Q: What does r2SCAN+rVV10 give for CuTeSe₄ [#13]?
A: The 3d-projected electron count per Cu site in the occupied bands is 9.7, the DOS-weighted average of E − E_F over occupied Cu 3d states is -2.31 eV, the 5s-projected electron count per Te site in the occupied bands is 2.0, the DOS-weighted average of E − E_F over occupied Te 5s states is -11.16 eV, the 5p-projected electron count per Te site in the occupied bands is 3.6 and the DOS-weighted average of E − E_F over occupied Te 5p states is -3.30 eV.

Q: What does rev-vdW-DF2 give for Nb₅Se₄ [#87] (+0.75% [001]/[100] shear strain)?
A: The density of states within about 0.2 eV of the Fermi energy is 0.569 states/eV per atom.

Q: What does r2SCAN+rVV10 give for KInO (311̄) [#12]?
A: The VBM depth below vacuum is 3.03 eV.

Task: estimate the r2SCAN+rVV10 with HSE06 band edges result for Sm on Sc's site in ScOCl [Pmmn] (in the growth that favours it most).
Answer: energy of defect formation with the Fermi level at the gap centre 0.87 eV